Calculated properties

* cubic MgAl2O4 (111)/hexagonal MoS2 (0001) interface: r2SCAN+rVV10 with HSE06 band edges valence-band edge of MgAl2O4 above that of MoS2 -0.33 eV, conduction-band edge of MgAl2O4 above that of MoS2 5.49 eV
* Pbam PbZrO3(001) on P4/nmm AgLaOS(001): r2SCAN+rVV10 with HSE06 band edges valence-band edge of PbZrO3 above that of AgLaOS -0.48 eV
* P212121 BaGeO3(001) on P63/mmc InGaO3(0001): r2SCAN+rVV10 with HSE06 band edges valence-band edge of BaGeO3 above that of InGaO3 -0.02 eV, conduction-band edge of BaGeO3 above that of InGaO3 2.19 eV
* cubic NaF (100)/tetragonal Rb2CaH4 (001) interface: r2SCAN+rVV10 with HSE06 band edges valence-band edge of NaF above that of Rb2CaH4 -3.31 eV, conduction-band edge of NaF above that of Rb2CaH4 1.10 eV
* P-3m1 Sm2O2Se(01-11) on Fd-3m Si(100): r2SCAN+rVV10 with HSE06 band edges (remark: 4f levels left out) valence-band edge of Sm2O2Se above that of Si -1.50 eV, conduction-band edge of Sm2O2Se above that of Si 0.359 eV
* orthorhombic Na2S5 (110)/tetragonal AlInAs2 (112) [zincblende (110)] interface: r2SCAN+rVV10 with HSE06 band edges valence-band edge of Na2S5 above that of AlInAs2 -1.06 eV, conduction-band edge of Na2S5 above that of AlInAs2 0.32 eV
* cubic MgO (100)/orthorhombic Ba2ZnAs2 (010) interface: r2SCAN+rVV10 with HSE06 band edges valence-band edge of MgO above that of Ba2ZnAs2 -3.31 eV, conduction-band edge of MgO above that of Ba2ZnAs2 2.27 eV
* tetragonal Sr4P2O (001)/rhombohedral AlF3 (10-14) interface, coincidence cell 3: r2SCAN+rVV10 with HSE06 band edges valence-band edge of Sr4P2O above that of AlF3 6.37 eV, conduction-band edge of Sr4P2O above that of AlF3 -2.47 eV
* tetragonal Cu2HgSiTe4 (001)/tetragonal CdZnTe2 (001) [zincblende (100)] interface: r2SCAN+rVV10 with HSE06 band edges valence-band edge of Cu2HgSiTe4 above that of CdZnTe2 -0.16 eV, conduction-band edge of Cu2HgSiTe4 above that of CdZnTe2 -0.99 eV
* cubic LiBr (100)/hexagonal Si3N4 (10-10) interface: r2SCAN+rVV10 with HSE06 band edges valence-band edge of LiBr above that of Si3N4 -1.17 eV, conduction-band edge of LiBr above that of Si3N4 -0.828 eV
* tetragonal Cu2S (100)/rhombohedral RbLaO2 (10-14) interface: r2SCAN+rVV10 with HSE06 band edges valence-band edge of Cu2S above that of RbLaO2 0.830 eV, conduction-band edge of Cu2S above that of RbLaO2 -2.60 eV
* rhombohedral NaLuS2 (0001)/cubic GaP (111)B interface: r2SCAN+rVV10 with HSE06 band edges valence-band edge of NaLuS2 above that of GaP -0.991 eV, conduction-band edge of NaLuS2 above that of GaP 0.0443 eV
* cubic La2O3 (110)/cubic Cu3NbSe4 (110) interface: r2SCAN+rVV10 with HSE06 band edges valence-band edge of La2O3 above that of Cu3NbSe4 -1.18 eV, conduction-band edge of La2O3 above that of Cu3NbSe4 1.58 eV
* cubic Li2Se (110)/tetragonal Cu2CdGeTe4 (001) interface: r2SCAN+rVV10 with HSE06 band edges valence-band edge of Li2Se above that of Cu2CdGeTe4 -1.48 eV, conduction-band edge of Li2Se above that of Cu2CdGeTe4 1.67 eV
* tetragonal MgAs4 (100)/tetragonal BaTiO3 (110) interface: r2SCAN+rVV10 with HSE06 band edges valence-band edge of MgAs4 above that of BaTiO3 2.77 eV, conduction-band edge of MgAs4 above that of BaTiO3 0.89 eV
* cubic HgF2 (100)/cubic CaSe (100) interface: r2SCAN+rVV10 with HSE06 band edges valence-band edge of HgF2 above that of CaSe -2.10 eV, conduction-band edge of HgF2 above that of CaSe -2.46 eV
* tetragonal LaOCl (001)/tetragonal Cu2ZnGeSe4 (001) interface: r2SCAN+rVV10 with HSE06 band edges valence-band edge of LaOCl above that of Cu2ZnGeSe4 -3.06 eV, conduction-band edge of LaOCl above that of Cu2ZnGeSe4 1.74 eV
* tetragonal CuBS2 (110)/tetragonal PtS (101) interface: r2SCAN+rVV10 with HSE06 band edges valence-band edge of CuBS2 above that of PtS -0.39 eV, conduction-band edge of CuBS2 above that of PtS 0.78 eV
* cubic PbS (110)/orthorhombic Ca2SiO4 (100) interface: r2SCAN+rVV10 with HSE06 band edges valence-band edge of PbS above that of Ca2SiO4 3.09 eV, conduction-band edge of PbS above that of Ca2SiO4 -2.39 eV
* hexagonal AlN (11-20)/orthorhombic BaSiN2 (010) interface: r2SCAN+rVV10 with HSE06 band edges valence-band edge of AlN above that of BaSiN2 -2.60 eV, conduction-band edge of AlN above that of BaSiN2 -1.09 eV
* orthorhombic Ca3Ti2O7 (100)/cubic AlAs (110) interface: r2SCAN+rVV10 with HSE06 band edges valence-band edge of Ca3Ti2O7 above that of AlAs -3.46 eV, conduction-band edge of Ca3Ti2O7 above that of AlAs -1.41 eV
* cubic MgTe2 (110)/tetragonal BaTiO3 (110) interface: r2SCAN+rVV10 with HSE06 band edges valence-band edge of MgTe2 above that of BaTiO3 2.34 eV, conduction-band edge of MgTe2 above that of BaTiO3 0.80 eV
* orthorhombic GeSe (100)/trigonal HfS2 (0001) interface: r2SCAN+rVV10 with HSE06 band edges valence-band edge of GeSe above that of HfS2 1.28 eV, conduction-band edge of GeSe above that of HfS2 0.762 eV
* rhombohedral RbHoS2 (10-11)/cubic Si (100) interface: r2SCAN+rVV10 with HSE06 band edges (remark: 4f levels left out) valence-band edge of RbHoS2 above that of Si -1.74 eV, conduction-band edge of RbHoS2 above that of Si 0.303 eV
* cubic CsCl (110)/tetragonal HgCdTe2 (100) [zincblende (110)] interface: r2SCAN+rVV10 with HSE06 band edges valence-band edge of CsCl above that of HgCdTe2 -2.61 eV, conduction-band edge of CsCl above that of HgCdTe2 3.54 eV
* cubic SnF3 (100)/cubic Ge (100) interface: r2SCAN+rVV10 with HSE06 band edges valence-band edge of SnF3 above that of Ge -2.67 eV, conduction-band edge of SnF3 above that of Ge 0.633 eV
* hexagonal PrBr3 (11-20)/tetragonal BAsO4 (100) interface: r2SCAN+rVV10 with HSE06 band edges (remark: 4f levels left out) valence-band edge of PrBr3 above that of BAsO4 3.71 eV, conduction-band edge of PrBr3 above that of BAsO4 1.27 eV
* rhombohedral LaAlO3 (0001)/rhombohedral AgScO2 (0001) interface: r2SCAN+rVV10 with HSE06 band edges valence-band edge of LaAlO3 above that of AgScO2 -1.08 eV, conduction-band edge of LaAlO3 above that of AgScO2 0.643 eV
* F-43m AlP(100) on F-43m CuCl(100), fit 2: r2SCAN+rVV10 with HSE06 band edges (remark: this method missed its lab check) valence-band edge of AlP above that of CuCl -0.36 eV, conduction-band edge of AlP above that of CuCl -0.45 eV
* C2/c Li3TaO4(001) on P-3m1 BaMg2Bi2(0001): r2SCAN+rVV10 with HSE06 band edges valence-band edge of Li3TaO4 above that of BaMg2Bi2 -5.03 eV, conduction-band edge of Li3TaO4 above that of BaMg2Bi2 0.56 eV
* Fd-3m C(110) on F-43m LiZnN(110): r2SCAN+rVV10 with HSE06 band edges valence-band edge of C above that of LiZnN 1.00 eV, conduction-band edge of C above that of LiZnN 4.41 eV
* cubic Li2Se (110)/cubic GaSb (110) interface: r2SCAN+rVV10 with HSE06 band edges valence-band edge of Li2Se above that of GaSb -2.26 eV, conduction-band edge of Li2Se above that of GaSb 0.804 eV